DFT results

| Crystal | Space group | Functional | Result |
|---|---|---|---|
| Cu2Ga2Sn | P-3m1 | DFT (LDA) | unit cell volume (5 atoms) 83.38 Å³; volume per atom 16.68 Å³ |
| TaTcSi | Ima2 | DFT-r2SCAN | volume of the unit cell (36 atoms) 531.4 Å³ |
| L12 CoNi3 | Pm-3m | MEAM (force field) | cell volume (Z = 1) 43.95 Å³; volume per atom 10.99 Å³ |
| BaSi₂ | P6/mmm | MACE-MPA-0 (machine-learned potential) | conventional cell volume (3 atoms) 76.96 Å³ |
| MnNbN | P4/nmm | DFT-r2SCAN | cell volume 70.14 Å³; number of atoms in the cell 6; volume per atom 11.69 Å³ |
| Li2BeGeS4 | I-4 | DFT-r2SCAN | volume of the unit cell 293.9 Å³; number of atoms in the cell 16 |
| Co₄Ge₅ | C2/m | DFT-r2SCAN | cell volume V 995.0 Å³; number of formula units Z 8 |
| CdHgZn₄S₄Se₂ | Cm | DFT-HSE06 | volume of the unit cell 545.1 Å³; number of formula units Z 2 |
| Fe₅Co₃ | Cmmm | DFT-r2SCAN | cell volume V 182.7 Å³; number of formula units Z 2 |
| PrPt₂Si | Pnma | DFT-r2SCAN | volume of the conventional unit cell (16 atoms) 299.5 Å³ |
| Mn₃Fe₆Ga₃Ge₂ | P6̄m2 | DFT-r2SCAN | cell volume 194.5 Å³; number of atoms in the cell 14; volume per atom 13.89 Å³ |
| LaN₂ | C2/c | DFT-r2SCAN | unit cell volume (Z = 4) 175.6 Å³ |
| CsLi₂Cl₃ | Pbcn | r²SCAN+rVV10 | volume of the conventional unit cell (Z = 4) 605.3 Å³ |
| orthorhombic LaInO₃ | Pnma | DFT-PBEsol | volume of the unit cell (20 atoms) 277.5 Å³ |
| ordered GaSb₀.₅P₀.₅ | P4̄m2 | DFT-PBE | unit cell volume 100.6 Å³; number of atoms in the cell 4 |
| ZrWSn₂Se₄S₄ | P1̄ | DFT-HSE06 | unit cell volume (12 atoms) 301.0 Å³; volume per atom 25.08 Å³ |
| Lu₃TaO₄N₂ | P1 | DFT-HSE06 | cell volume V (Z = 1) 131.5 Å³ |
| HScO₂ | Pa3̄ | LAK | volume of the conventional unit cell (Z = 4) 144.2 Å³ |
| Mg₂Ti₂Au₂AgZn | P4̄m2 | DFT-r2SCAN | unit-cell volume (8 atoms) 134.4 Å³; volume per atom 16.79 Å³ |
| Sr₃MnO | Pm3̄m | DFT-PBEsol | volume of the unit cell (5 atoms) 135.8 Å³; volume per atom 27.16 Å³ |
| Rb₂NaIrO₆ | Fm3̄m | DFT-r2SCAN | volume of the conventional unit cell (40 atoms) 599.6 Å³ |
| Sr₂CuAuO₄ | C2/m | SevenNet-l3i5 (machine-learned potential) | unit cell volume (Z = 2) 251.9 Å³ |
| Hf₂S | P6₃/mmc | DFT-PBEsol | volume of the conventional unit cell 113.4 Å³; number of atoms in the cell 6 |
| CsRb₂Ir₃Te₆ | Cm | DFT-r2SCAN | cell volume V (Z = 2) 722.0 Å³; volume per atom 30.09 Å³ |